Task: estimate the HSE06 hybrid DFT result for Cu2 Ge1 Mg1 Te4 [I-42m] (remark: doubtful).
Answer: calculated maximum gap around the Fermi energy 1.012 eV

Task: estimate the r2SCAN meta-GGA result for a self-trapped hole polaron in As3 P1 Si2 Zn2 [C2] (remark: no self-trapped carrier was found).
Answer: E_ST 0.00 eV

Task: estimate the HSE06 hybrid DFT result for C2 Hf1 Si1 [R3m] (uniaxial strain ∥ [0001]: +1.5%).
Answer: calculated electronic band gap 1.3 eV

Task: estimate the r2SCAN meta-GGA result for Ca5 Cl1 O12 V3 [P63/m].
Answer: electron effective mass 13.00 m_0